crystal & symmetry & system & functional & remark & result \\
\hline
Ba₅Mo₂O₁₀ & Cc, No. 9 & - & r2SCAN+U and PBEsol+U & - & frequency of the strongest IR mode 521 1/cm; IR intensity of the most intense mode 1303 km/mol; ΣI_IR 15715 km/mol; max. polar LO freq. 777 1/cm \\
Ca₂Ru₀.₅Sb₁.₅O₇ & Fd3̄m, No. 227 & random alloy & DFT (r2SCAN) & - & mean abs. μ_spin in Ru spheres 1.53 μB \\
Ba₃SnSeS₃ & R3m, No. 160 & - & DFT (r2SCAN) & - & ρ_calc 4.40 g/cc; energy above the lowest-energy combination of other phases 20 meV/atom; cohesive energy per atom 4.53 eV/atom \\
C₆H₁₁N₃ & C2/c, No. 15 & - & r2SCAN+rVV10 & - & energy above the convex hull 141 meV/atom; cohesive energy per atom 4.43 eV/atom; ρ_calc 1.29 g/cc \\
MnAl₆Sn₂ & P6̄2m, No. 189 & - & r2SCAN+rVV10 & - & E_form 0.06 eV/atom \\
bixbyite scandium oxide & - & - & optB88-vdW & - & elastic stiffness constant C33 273 GPa; elastic stiffness constant C44 87.5 GPa; elastic stiffness constant C66 87.5 GPa \\
YNi6P4 & P-6m2 & - & DFT (r2SCAN) & - & average Y Bader charge 1.71 e; average Ni Bader charge 0.13 e; average P Bader charge -0.62 e \\
Sn₂ZrS₄Te₂ & P3m1, No. 156 & - & optB88-vdW & - & volume 26.5 Å³/atom \\
KNiO₂ & C2/m, No. 12 & - & DFT (r2SCAN) & - & calculated volume deformation potential aV of the bandgap 0.18 eV; band gap pressure coefficient -6.3 meV per GPa; calculated direct-gap volume deformation potential aV 0.14 eV; relative increase in magnetic moments upon 1% volume expansion 0.05 % \\
CuCr₂WO₈ & Cmmm, No. 65 & - & r2SCAN+U & - & N_3d(EF) of Cu in states/(eV·Cu atom) 0.11; N_3d(EF) of Cr in states/(eV·Cr atom) 0.38; N_5d(EF) of W in states/(eV·W atom) 0.031; N_2p(EF) of O in states/(eV·O atom) 0.12 \\
C₁₅H₁₈N₂ & P1̄, No. 2 & - & r2SCAN+rVV10 & - & single-crystal elastic constant C11 21.1 GPa; single-crystal elastic constant C12 6.1 GPa; single-crystal elastic constant C13 5.3 GPa; single-crystal elastic constant C22 23.0 GPa; single-crystal elastic constant C23 10.0 GPa; single-crystal elastic constant C33 22.7 GPa \\
HfCu2 & P6/mmm & - & DFT (r2SCAN) & without LO-TO splitting & highest optical phonon frequency at Γ 242 1/cm \\
MnAuTe₄ & P2/m, No. 10 & - & r2SCAN + SOC & - & orbital magnetic moment of manganese with spins along [3 0 2̄] 0.027 μB; orbital magnetic moment of gold with spins along [3 0 2̄] -0.001 μB \\
ScAsS & P4/nmm, No. 129 & - & DFT (r2SCAN) & - & ε2^inter(3 eV) 9.8; ε2^inter(5 eV) 9.6 \\
sodium scandium diphosphate & P2₁/c, No. 14 & - & r2SCAN + SOC & - & magnitude of the valence-band spin splitting 0.00 meV; linear spin-splitting coefficient for holes 0.00 eV Å; spin-splitting energy ΔE (CB) 0.00 meV; linear spin-splitting coefficient of the conduction band 0.00 eV Å \\
Y3Ru & Pnma & - & DFT (r2SCAN) & - & mean ε2 over 800–2500 nm (interband only, no Drude term) 36 \\